DFT results

- Xe [P63/mmc], pressure: 4.5 GPa: r²SCAN+D3(BJ)-ATM+SOC average volume per atom 41.4 A^3/atom
- PdMg4La [Pmma]: DFT-r2SCAN average volume per atom 23.7 A^3/atom